Simulation summary

Y3TaRu4 (space group P4/mmm) was studied in r²SCAN, where its unscreened Drude ħω_p equals 5.05 eV, its minimum unscreened ħω_p over polarizations equals 4.14 eV, its energy of the lowest-lying plasmon equals 11.82 eV, its solar absorptance at zero transmittance equals 44 %, its T_vis of a 10 nm film equals 28 % and its hyperbolic window width equals 0.00 eV.

Zr2NiAu3Al2 (space group P3m1) was studied in r²SCAN, where its bulk modulus K equals 151 GPa.

Within r²SCAN+rVV10, the (10-2) surface of K2NdP2S7 (space group P21/c) (ending in K over S) (remark: 4f levels left out) is found to have a scalar surface stress ½ Tr f (positive if tensile) of 0.3 N/m.

SrLaPt2P2 (space group P63/mmc) was studied in r²SCAN, where its strontium 4d density of states at the Fermi energy per eV per strontium atom equals 0.11, its lanthanum 5d density of states at the Fermi energy per eV per lanthanum atom equals 0.19, its lanthanum 4f density of states at the Fermi energy per eV per lanthanum atom equals 0.043, its platinum 5d density of states at the Fermi energy per eV per platinum atom equals 0.18 and its phosphorus 3p density of states at the Fermi energy per eV per phosphorus atom equals 0.20.

C15 YIr2 (space group Fd-3m) was studied in r²SCAN, where its reflectance at 450 nm equals 67 %, its reflectance at 550 nm equals 64 %, its reflectance at 633 nm equals 67 % and its reflectance at 650 nm equals 67 %.

Within r²SCAN on a learned potential's paths, Co migration by the vacancy mechanism in PrCo4B (space group P6/mmm) (path: the easiest) is found to have a migration energy ΔEm of 1.35 eV.

Within r²SCAN with HSE06 band edges, V_F in palladium(IV) fluoride (space group Fdd2) (site 16b at 0.11 0.09 0.78) is found to have a no. of unpaired e⁻ (charge 0) of 1.

Within r²SCAN, VMnAl (space group I4mm) is found to have an absorption cross section per unit volume of a small sphere in water from 400 to 700 nm of 11 μm²/μm³ and an absorption cross section per unit volume of a small sphere in water from 700 to 1350 nm of 4.6 μm²/μm³.

Zr3GeN2 (space group P63/mmc) was studied in r²SCAN, where its imaginary part of the interband dielectric function at 0.5 eV equals 61, its imaginary part of the interband dielectric function at 0.75 eV equals 48, its imaginary part of the interband dielectric function at 1 eV equals 41, its imaginary part of the interband dielectric function at 1.25 eV equals 41, its imaginary part of the interband dielectric function at 1.5 eV equals 43 and its imaginary part of the interband dielectric function at 2 eV equals 22.

Within r²SCAN, Sc4HfN5 (space group Immm) is found to have a modulus of rigidity of 179 GPa, a Young's modulus of 424 GPa, a Poisson's ratio of 0.19, a theoretical density of 6.25 g cm⁻³, a bulk modulus of elasticity of 226 GPa and a universal elastic anisotropy index of 0.00.

Within the RPA on formation and cohesion (on r²SCAN's orbitals), Na2HgGeSe4 (space group I-4) is found to have a formation energy in the random phase approximation of -0.72 eV/atom and an E_coh (RPA) of 2.69 eV/atom.

Within r²SCAN+U shifted to the HSE06 gap, Nb2VO6 (space group P4_2/mnm) is found to have a no(589 nm) of 1.91 and an index of refraction along c at a wavelength of 589 nm of 2.50.

Within r²SCAN, quasi-skutterudite Ca3Ir4Sn13 is found to have a n(Ir 5d) per atom summed over filled states of 8.2, an EF-referenced center of mass of the occupied Ir 5d partial DOS of -2.99 eV, a n(Sn 5s) per atom summed over filled states of 1.5, an EF-referenced center of mass of the occupied Sn 5s partial DOS of -7.33 eV, a n(Sn 5p) per atom summed over filled states of 2.7 and an EF-referenced center of mass of the occupied Sn 5p partial DOS of -3.29 eV.

Within r²SCAN+rVV10, MnCrSe4 (space group P2/m) (remark: metallic, and in good metals electrons carry most of the heat) is found to have a K/μ of 2.14, a longitudinal elastic wave velocity (vl) of 3.57 km/s, a transverse acoustic velocity of 1.91 km/s, an average speed of sound of 2.13 km/s, a Debye temp. of 232 K and an amorphous limit of the lattice thermal conductivity of 0.55 W/m-K.

thallous selenate (space group Pnma) was studied in r²SCAN, where its F_vib(50 K) equals 49 meV per atom, its F_vib(100 K) equals 42 meV per atom, its F_vib(200 K) equals 16 meV per atom, its F_vib(298 K) equals -19 meV per atom, its F_vib(600 K) equals -164 meV per atom and its F_vib(1000 K) equals -411 meV per atom.

Within r²SCAN, Al2CTe (space group I-42d) (at 300 K) is found to have a lattice component of thermal conductivity (κl) of 21 W/m-K, a lattice thermal conductivity κl in the absence of isotopic disorder of 22 W/m-K, a lattice thermal conductivity including grain-boundary scattering (100 nm grains) of 8.4 W/m-K, a thermal diffusivity of the lattice of 12 mm²/s, a volumetric specific heat at constant volume of 1.75 MJ/(m³ K) and a heat-capacity-weighted anharmonic linewidth (% of frequency) of 0.49.

Within r²SCAN, Ti3Al5 (space group Cmmm) is found to have a magnetic moment of 0.10 Bohr magnetons per atom.

LiLa2CrO6 (space group P-1) was studied in r²SCAN+U, where its local magnetic moment on Cr equals 0.77 μB.

Within r²SCAN+U, Mn2ThO6 (space group C2/m) is found to have an energy above hull (E_hull) of 72 meV per atom, a theoretical density of 6.60 g cm⁻³ and a formation energy E_f calculated with spin–orbit coupling (SOC) of -2.607 eV/atom.

CaAc2TlN (space group P4/mmm) was studied in r²SCAN+rVV10, where its imaginary part of the interband dielectric function at 3 eV equals 12 and its imaginary part of the interband dielectric function at 5 eV equals 5.4.

LaAuH (space group P4/nmm) was studied in r²SCAN, where its lanthanum 5d density of states at the Fermi energy per eV per lanthanum atom equals 0.91, its lanthanum 4f density of states at the Fermi energy per eV per lanthanum atom equals 0.10, its gold 5d density of states at the Fermi energy per eV per gold atom equals 0.052 and its hydrogen 1s density of states at the Fermi energy per eV per hydrogen atom equals 0.036.

Within r²SCAN, Co3Sn4 (space group C2/m) is found to have a heat of formation of 0.07 eV/atom.

Within r²SCAN + spin-orbit coupling, Pt2CoAl (space group I4/mmm) is found to have a mL(Co) with spins along the c direction of 0.094 μB and a local orbital moment on Pt for spin quantisation along the a axis of 0.020 μB.

Within r²SCAN + spin-orbit coupling, electrons in monoclinic ZrO2 (space group P21/c) is found to have a thermoelectric power (TEP) at 600 K with doping of 1e+18 per cubic centimetre of -709 μV K⁻¹, a thermoelectric power (TEP) at 600 K with doping of 1e+19 per cubic centimetre of -510 μV K⁻¹, a thermoelectric power (TEP) at 600 K with doping of 1e+20 per cubic centimetre of -314 μV K⁻¹ and a thermoelectric power (TEP) at 600 K with doping of 1e+21 per cubic centimetre of -137 μV K⁻¹.

BaGa2GeO6 (space group R-3) (R-3 order with 33% unlike pairs) was studied in WC, where its theoretical band-gap energy equals 0.98 eV.

CsCl-type MgPd(111) (outermost layer half a layer of Pd, subsurface Mg) was studied in r²SCAN, where its scalar surface stress ½ Tr f (positive if tensile) equals 1.2 N/m.

Ga2TeSe2 (space group I4_1md) was studied in r²SCAN+rVV10, where its elastic stiffness C11 equals 63.5 GPa, its elastic stiffness C12 equals 14.1 GPa, its elastic stiffness C13 equals 12.9 GPa, its elastic stiffness C33 equals 48.4 GPa, its elastic stiffness C44 equals 21.6 GPa and its elastic stiffness C66 equals 13.4 GPa.

a-GeAsSe (atomic ratio Ge:As:Se = 5:23:72) was studied in r²SCAN+rVV10 (remark: a learned potential made the glass; this method failed its lab check; its conductivities tend to be low), where its AF thermal conductivity at 100 K equals 0.133 W/m-K, its AF thermal conductivity at 150 K equals 0.141 W/m-K, its AF thermal conductivity at 200 K equals 0.144 W/m-K, its AF thermal conductivity at 250 K equals 0.146 W/m-K, its AF thermal conductivity at 400 K equals 0.148 W/m-K and its AF thermal conductivity at 500 K equals 0.148 W/m-K.

Within r²SCAN, SrCa3Ni (space group Pm-3m) is found to have a reflectance at 450 nm of 60 %, a reflectance at 550 nm of 53 %, a reflectance at 633 nm of 61 % and a reflectance at 650 nm of 61 %.

Within r²SCAN+rVV10, C3H11N6O3PS2 (space group P-1) is found to have a modulus of rigidity of 8.3 GPa, a Young's modulus of 21.7 GPa, a Poisson's ratio of 0.30, a theoretical density of 1.73 g cm⁻³, a bulk modulus of elasticity of 15.7 GPa and a universal elastic anisotropy index of 4.4.

Within r²SCAN+U, NiReF6 (space group R-3) is found to have a K/μ of 1.27, a longitudinal elastic wave velocity (vl) of 3.55 km/s, a transverse acoustic velocity of 2.20 km/s, an average speed of sound of 2.42 km/s, a Debye temp. of 311 K and an amorphous limit of the lattice thermal conductivity of 0.82 W/m-K.

Within r²SCAN, Eu2GdSbO6 (space group I4/m) is found to have a Eu spin moment magnitude (with SOC) of 6.77 μB, a Gd spin moment magnitude (with SOC) of 6.81 μB and a total spin moment (SOC included) of 20.93 μB per formula unit.